{"compound": "R-3m TlBiS2(10-14) on Pm-3m BaZrO3(100)", "method": "r²SCAN+rVV10 with HSE06 band edges", "VBO (TlBiS₂ − BaZrO₃) [eV]": 2.18}